cubic MgTe (magnesium telluride) in F-43m by r2SCAN → volume of the unit cell (8 atoms) 269.6 Å³
hexagonal Au2Th in P6/mmm by MACE-MPA-0 (machine-learned potential) → volume of the unit cell (Z = 1) 68.97 Å³
A-type yttrium oxide by HSE06 → volume of the unit cell (5 atoms) 67.25 Å³
orthorhombic C2O6Sn in C222 by PBE → volume of the unit cell (18 atoms) 222.3 Å³, volume per atom 12.35 Å³
Y2SeSTe in Imm2 by PBEsol → volume of the unit cell (Z = 2) 299.8 Å³
Rb4Sn3GeSb2Bi2 in Cm by HISS → volume of the unit cell 922.0 Å³, number of atoms in the cell 24, volume per atom 38.42 Å³
tetragonal GaInS4Sr in P4/nbm by r2SCAN → volume of the unit cell (Z = 2) 348.0 Å³, volume per atom 24.86 Å³
tetragonal Al2AuNb in P4/mmm by r2SCAN+SOC → volume of the unit cell 64.15 Å³, number of formula units Z 1, volume per atom 16.04 Å³
trigonal GaInS3 in P3m1 by r2SCAN+rVV10 → volume of the unit cell 109.8 Å³, number of formula units Z 1
La2NiTiO6 in P21/c by PBE → volume of the unit cell 247.4 Å³, number of formula units Z 2
NpPuO6Br2 in C2/m by r2SCAN → volume of the unit cell (20 atoms) 423.0 Å³
gamma-CuTi-type AgZr by EAM (force field) (remark: doubtful: it relaxed to a cell whose proportions differ from the given one's by over 8%) → volume of the unit cell 81.41 Å³, number of formula units Z 2, volume per atom 20.35 Å³
monoclinic BrCIN2Sr2 in Cm by PET-MAD-S 1.6 (machine-learned potential) → volume of the unit cell (Z = 2) 357.9 Å³
hexagonal AsGeNi5 in P63cm by r2SCAN → volume of the unit cell (42 atoms) 486.8 Å³, volume per atom 11.59 Å³
orthorhombic C4MnNd2Ru4 in Pbam by PBE → volume of the unit cell (Z = 2) 278.1 Å³, volume per atom 12.64 Å³
FeNi2Cu in Pmmm by r2SCAN → volume of the unit cell 44.32 Å³, number of formula units Z 1
triclinic Cs2H2SeTe in P1 by rMS-RPBEl → volume of the unit cell (6 atoms) 266.1 Å³
hexagonal hafnium diboride by OFR2 → volume of the unit cell 29.48 Å³, number of formula units Z 1, volume per atom 9.828 Å³
c-boron phosphide by PBEsol → volume of the unit cell 92.39 Å³, number of atoms in the cell 8, volume per atom 11.55 Å³
cubic Cu4InMg in F-43m by r2SCAN → volume of the unit cell 340.6 Å³, number of atoms in the cell 24
Sc5Sb4S in I4/mmm by PET-MAD-S 1.6 (machine-learned potential) → volume of the unit cell 481.8 Å³, number of atoms in the cell 20
cubic AgAu2Pd in F-43m by EAM (force field) → volume of the unit cell 264.7 Å³, number of formula units Z 4, volume per atom 16.54 Å³
anglesite (lead sulfate) in Pnma by revTPSS → volume of the unit cell (24 atoms) 321.1 Å³
ferroelectric lithium niobate by PET-OMat-S (machine-learned potential) → volume of the unit cell (hexagonal axes, 30 atoms) 331.6 Å³, volume per atom 11.05 Å³
rhombohedral AsInTeZn in R3m by HISS → volume of the unit cell (hexagonal axes, Z = 3) 338.7 Å³
AuAlSe2 in P42/m by PET-OMAD-S (machine-learned potential) → volume of the unit cell 215.7 Å³, number of formula units Z 2, volume per atom 26.96 Å³
monoclinic Cu6Ga4S9 in Cm by LDA → volume of the unit cell (Z = 2) 649.8 Å³
Hf2Ti2O in P4/mmm by HSE06 → volume of the unit cell (Z = 1) 80.59 Å³
tetragonal Ga3Ir2Pd in P4/mmm by optB88-vdW → volume of the unit cell (6 atoms) 87.61 Å³
tetragonal Co2GaZn in I4/mmm by PET-OMat-S (machine-learned potential) → volume of the unit cell (16 atoms) 198.2 Å³
Mg3Sc4Al in P4/mmm by HSE06 → volume of the unit cell (8 atoms) 177.4 Å³
orthorhombic FeGe3Mn2 in Cmmm by r2SCAN → volume of the unit cell 178.3 Å³, number of atoms in the cell 12